Q: What does r2SCAN meta-GGA give for Cu3O8Ti3 in No. 212 (remark: the magnetic order is undecided)?
A: The magnetic moment per formula unit is 0.00 μB.